Simulation summary

- Hf2Se3Te in P3m1, no. 156: r2SCAN+D3(BJ) unit cell volume 159.4 Å³, number of atoms in the cell 6, volume per atom 26.57 Å³
- Cs4Ca4AsPSb2 in I4mm, no. 107: HSE06 unit cell volume 960.7 Å³, number of formula units Z 2, volume per atom 40.03 Å³
- Sn4S5Se2Te in Cm, no. 8: r2SCAN unit cell volume 623.0 Å³, number of atoms in the cell 24
- Hf2TiN3 in I4/mmm, no. 139: PET-OMat-S (machine-learned potential) unit cell volume 133.5 Å³, number of atoms in the cell 12, volume per atom 11.13 Å³